First-principles data

Task: estimate the MACE-MPA-0 (machine-learned potential) result for ErP2 (P6/mmm).
Answer: unit-cell volume (3 atoms) 53.12 Å³ and volume per atom 17.71 Å³

Q: What does RPBE give for CdSr (Pm3̄m)?
A: The volume of the conventional unit cell is 71.88 Å³ and the number of formula units Z is 1.

Q: What does WC give for H₆Rb₃Rh (Fm3̄m)?
A: The unit cell volume (40 atoms) is 640.5 Å³.

Task: estimate the GFN1-xTB (tight binding) result for InGaAl2P4 (Cm).
Answer: conventional cell volume 363.0 Å³, number of atoms in the cell 16 and volume per atom 22.69 Å³

Task: estimate the GGA-PBEsol result for ScSe (scandium monoselenide) (P6₃/mmc).
Answer: cell volume V 79.78 Å³, number of atoms in the cell 4 and volume per atom 19.94 Å³

Task: estimate the CHGNet 0.3.0 (machine-learned potential) result for orthorhombic chromium monoboride.
Answer: cell volume V (8 atoms) 66.67 Å³

Task: estimate the HSE result for La3YCu4S4Te4 (P1).
Answer: unit cell volume 370.7 Å³, number of atoms in the cell 16 and volume per atom 23.17 Å³

Task: estimate the r²SCAN result for Cu₃Na₃P₂ (R3̄m).
Answer: unit cell volume (hexagonal axes, Z = 3) 439.0 Å³

Q: What does TM give for Ag₂CaSSe₃Si (P1) (remark: doubtful: it relaxed to a cell whose proportions differ from the given one's by over 8%)?
A: The volume of the unit cell is 182.5 Å³, the number of atoms in the cell is 8 and the volume per atom is 22.81 Å³.

Task: estimate the r²SCAN result for Ta2Mo13 (P-1).
Answer: volume of the conventional unit cell 238.7 Å³, number of formula units Z 1 and volume per atom 15.91 Å³

Q: What does WC give for Cd2BiCl (R3m)?
A: The unit-cell volume (hexagonal axes) is 404.1 Å³ and the number of atoms in the cell is 12.

Q: What does LAK give for MnSe (manganese selenide) (P6₃/mmc)?
A: The volume of the conventional unit cell is 82.93 Å³ and the number of formula units Z is 2.

Task: estimate the MACE-MPA-0 (machine-learned potential) result for rock-salt zirconium nitride (Fm3̄m).
Answer: unit cell volume 97.95 Å³ and number of formula units Z 4

Q: What does r²SCAN give for LaNiRuGe2 (P4/nmm)?
A: The volume of the conventional unit cell is 181.4 Å³, the number of formula units Z is 2 and the volume per atom is 18.14 Å³.

Task: estimate the r²SCAN result for Ca₂InO₆Ru (P2₁/c).
Answer: volume of the unit cell (Z = 2) 242.8 Å³

Task: estimate the r2SCAN+rVV10 result for CaRu2Si2 (I4/mmm).
Answer: cell volume (Z = 2) 167.1 Å³

Task: estimate the PET-OMat-S (machine-learned potential) result for pyrite-type osmium disulfide.
Answer: unit cell volume (Z = 4) 181.8 Å³

Task: estimate the GGA-PBEsol result for Al₅CoNiTi (I4mm).
Answer: cell volume 216.2 Å³ and number of formula units Z 2

Task: estimate the GGA-PBEsol result for Hf₂NbO₉Sr₃ (P4/mmm).
Answer: unit cell volume (Z = 1) 202.4 Å³ and volume per atom 13.49 Å³

Task: estimate the GGA-PBE result for MgNiPr₄ (F4̄3m).
Answer: volume of the unit cell 2830 Å³, number of atoms in the cell 96 and volume per atom 29.48 Å³

Q: What does PBE+D3(BJ) give for AsP₂Sb (P1)?
A: The volume of the conventional unit cell is 84.98 Å³ and the number of formula units Z is 1.

Q: What does GGA-PBEsol give for Ge₂N₄Si (Pm)?
A: The unit cell volume is 163.7 Å³ and the number of atoms in the cell is 14.

Q: What does GGA-PBE give for rock-salt SnTe (Fm-3m)?
A: The volume of the conventional unit cell (8 atoms) is 268.1 Å³ and the volume per atom is 33.51 Å³.

Q: What does r²SCAN give for PdRu₂Sc₄Zn (R3̄m)?
A: The cell volume V (hexagonal axes) is 408.7 Å³ and the number of formula units Z is 3.

Q: What does r²SCAN give for Al₇Dy₄Mo (F4̄3m)?
A: The cell volume V is 3846 Å³, the number of formula units Z is 16 and the volume per atom is 20.03 Å³.

Q: What does r²SCAN give for K₄MnO₈Tl₃ (C2/m)?
A: The unit-cell volume is 480.3 Å³, the number of formula units Z is 2 and the volume per atom is 15.01 Å³.

Task: estimate the r2SCAN+rVV10 result for AlN₂Ti₃ MAX phase.
Answer: unit-cell volume 141.5 Å³ and number of formula units Z 2

Q: What does PET-OMat-S (machine-learned potential) give for La₈P₄SSe₂ (C2/m)?
A: The cell volume V is 871.7 Å³ and the number of atoms in the cell is 30.

Task: estimate the r²SCAN result for Fe₂Ge₂Hf (Pbcm).
Answer: unit-cell volume 289.2 Å³ and number of formula units Z 4

Q: What does RPBE give for Cr₂K₃P₃S₁₂ (P2₁/c) (remark: it relaxed far from the starting structure)?
A: The unit cell volume is 2554 Å³ and the number of atoms in the cell is 80.

Task: estimate the r2SCAN+rVV10 result for Ge₃MoSe₆ (P2/c).
Answer: cell volume (Z = 2) 451.4 Å³

Task: estimate the r²SCAN result for As₂CdMgSeSr₂ (P6₃mc).
Answer: conventional cell volume (Z = 2) 380.1 Å³